With r²SCAN+rVV10, we obtain for Fm-3m Al(100) on Fd-3m ZnGa2O4(110) a closest atomic contact across the interface of 1.80 Å and an interface dipole of 0.08 eV.
Calculations on Cs2RhBr4F2 (space group I4/mmm) with r²SCAN+rVV10 yield a distance to the convex hull of 75 meV atom⁻¹, a cohesive energy per atom of 3.25 eV per atom and a volumetric mass density of 4.41 g/cm³.